Calculated properties

MACE-MPA-0 (machine-learned potential) run on Ag2ZnGa (Cmmm) finished: volume = 16.9 Å³/atom
PBEsol run on Mo3Ga2 (P4/mbm), in the Mo3Al2 lattice finished: reflectance at 589 nm = 49.11 %, refractive index at 589 nm = 3.993, extinction coefficient at 589 nm = 2.541, refractive index at 193 nm = 1.531, extinction coefficient at 193 nm = 1.669
r2SCAN run on LaIr2In7 (I4/mmm), (0 0 1) slab finished: surface energy = 0.82 J/m2
r2SCAN run on Co4IrAl5 (P4/mmm) (remark: metallic, and in good metals electrons carry most of the heat) finished: bulk over shear modulus = 1.50, longitudinal sound speed = 6.85 km/s, transverse sound speed = 4.07 km/s, mean sound speed = 4.51 km/s, Debye temperature = 589 K, minimum lattice thermal conductivity = 1.6 W/(m K)